Calculated properties

Formula, Space group, Method, Remark, Result
MgZnTe₂, R3m, GGA-PBEsol, -, unit cell volume (hexagonal axes) 366.4 Å³; number of formula units Z 3
LiTlZnBr₄, P2₁/m, r2SCAN+rVV10, -, unit cell volume 399.0 Å³; number of atoms in the cell 14
BiNbSbSe6, P1, r2SCAN+rVV10, -, conventional cell volume (72 atoms) 1928 Å³
V3Mn4Sb, Im-3m, r²SCAN, -, unit cell volume 240.0 Å³; number of atoms in the cell 16
Co₇Pt, P6̄m2, GGA-PBE, -, volume of the conventional unit cell (Z = 1) 92.56 Å³; volume per atom 11.57 Å³
VNbO₄, Cmmm, GGA-PBEsol, -, cell volume V 129.2 Å³; number of formula units Z 2
SrScCuSeTe₂, Cmcm, r2SCAN+D3(BJ)-ATM+SOC, -, unit-cell volume (24 atoms) 612.6 Å³
HfPtGa, F4̄3m, r²SCAN, -, cell volume V (12 atoms) 235.4 Å³
MgCd₃S₄, Amm2, GGA-PBE, -, conventional cell volume 402.3 Å³; number of formula units Z 2
Hf₄TiSe₁₀, C2/m, PBE+D3(BJ), -, cell volume 705.5 Å³; number of atoms in the cell 30
Ba₂HfTiO₆, Fm3̄m, GGA-PBEsol, -, cell volume 537.9 Å³; number of formula units Z 4
Sc2YN3, Cmcm, HSE, -, unit cell volume (24 atoms) 298.8 Å³; volume per atom 12.45 Å³
BaAgI₂Br, C2, r²SCAN, -, volume of the unit cell (Z = 4) 787.6 Å³; volume per atom 39.38 Å³
C₁₄H₁₅F₆IrO, P1̄, r2SCAN+rVV10, -, unit cell volume (74 atoms) 720.0 Å³; volume per atom 9.730 Å³
Mg₃CdZn₂O₆, P3m1, r²SCAN, -, volume of the conventional unit cell (Z = 1) 150.0 Å³; volume per atom 12.50 Å³
Mg₂PBr, R3m, PET-OMat-S+D3(BJ) (machine-learned potential), -, "conventional cell volume (hexagonal axes, Z = 3) 317.2 Å³"
Mn₂SnF₆, C2/m, r2SCAN+U, -, unit cell volume 284.2 Å³; number of atoms in the cell 18
Ge₂Sc₂Te₅, P3̄m1, DFT-LDA, -, unit cell volume 244.1 Å³; number of formula units Z 1
Hf₂TaIr, P4/mmm, GGA-PBEsol, -, unit cell volume 72.47 Å³; number of atoms in the cell 4
IrRh, P4/mmm, r²SCAN, -, volume of the conventional unit cell 28.03 Å³; number of formula units Z 1
AlB3As4, Imm2, PBE+D3(BJ), doubtful: it relaxed to a cell whose proportions differ from the given one's by over 8%, volume of the conventional unit cell 309.3 Å³; number of atoms in the cell 16
Ba₈AgGe₂, C2/m, r²SCAN, -, unit cell volume 968.7 Å³; number of formula units Z 2
Be₃Al₂Si₃As₈, P4̄, HSE, -, cell volume 319.0 Å³; number of formula units Z 1
Na₂ZnSiSe₄, I4̄, HSE, -, volume of the unit cell (Z = 2) 415.7 Å³; volume per atom 25.98 Å³
Ga₂PSb, R3m, r²SCAN, -, unit cell volume (hexagonal axes) 585.9 Å³; number of formula units Z 6
BaCoS₂O₈, R3̄, r²SCAN, -, "cell volume (hexagonal axes, 36 atoms) 452.9 Å³"
Y₂NiP, Amm2, SevenNet-0 (machine-learned potential), -, unit cell volume 162.9 Å³; number of formula units Z 2
HfTa3Mo4, P4/mmm, GGA-PBEsol, -, volume of the conventional unit cell 133.0 Å³; number of atoms in the cell 8
Mo₅GeB₂H, I4/mcm, r²SCAN, -, conventional cell volume (Z = 4) 419.4 Å³; volume per atom 11.65 Å³
scheelite-type SrMoO₄, -, PET-OMat-S (machine-learned potential), -, unit cell volume (Z = 4) 363.6 Å³; volume per atom 15.15 Å³
SrCr₁₀O₁₅, Cmce, r²SCAN, -, unit cell volume 1077 Å³; number of atoms in the cell 104
NH₄FeCl₃, Cm, r²SCAN, -, cell volume V (Z = 4) 509.8 Å³